Calculated properties

compound & symmetry & case & method & remark & result \\
\hline
Ce$_{3}$HfO$_{7}$ & #63 & - & r²SCAN+U & - & resistivity times mean free path along worst axis 367 ×10⁻¹⁶ Ω m²; spin polarisation of current 100 % \\
Ag$_{2}$Al$_{2}$O$_{5}$ & #12 & - & DFT (r2SCAN) & - & density 5.60 g/cm³; cohesive energy 4.85 eV/atom \\
CsTlF$_{3}$ & #225 & - & DFT (r2SCAN) & - & electrons per atom (filled shells, F 2p) 5.7; band centre from the valence band top (filled shells, F 2p) -3.07 eV \\
BiMn2GaS6 & P21/m & - & DFT (r2SCAN) & - & magnetic moment 0.00 μB per atom \\
C$_{28}$H$_{10}$F$_{8}$Se$_{4}$ & #14 & in the C$_{28}$H$_{10}$F$_{8}$S$_{4}$ lattice & HSE06+D3 & - & computed smallest direct gap 2.256 eV; hole mass (harmonic mean over directions) 1.780 m_e \\
PdAuCu$_{3}$ & #15 & - & HSE12 & - & density of states within about 0.2 eV of the Fermi level 0.208 states/eV per atom \\
W4B3 & C2/m & - & Eliashberg theory (on r²SCAN's linear response, with PBEsol's spin-orbit correction) & - & Sommerfeld coefficient γ in r2SCAN, with any correction for spin-orbit coupling 13.48 mJ/(mol K²); superconducting temperature by anisotropic Eliashberg theory in r2SCAN, with any correction for spin-orbit coupling 8.3 K; electron-phonon coupling λ 0.82; superconducting temperature by isotropic Eliashberg theory 7.8 K; spread of the superconducting gap over the Fermi surface in r2SCAN, with any correction for spin-orbit coupling 42 %; London penetration depth without defects 43 nm \\
InGeSe$_{3}$ & #162 & - & r²SCAN with spin–orbit coupling & The undoped crystal's own electrons and holes change the coefficient by 10 μV/K or more up to 10¹⁸ per cm³ at 900 K, and the second set's often at heavier doping and lower temperature too. Those values hang on the gap, and on giving electrons and holes the same relaxation time. r2SCAN usually makes a gap too narrow. HSE06 gives these bands a gap of 1.38 eV & undoped Seebeck coefficient (a, 600 K) -735 μV/K; undoped Seebeck coefficient (a, 900 K) -479 μV/K; undoped Seebeck coefficient (c, 600 K) -260 μV/K; undoped Seebeck coefficient (c, 900 K) -198 μV/K \\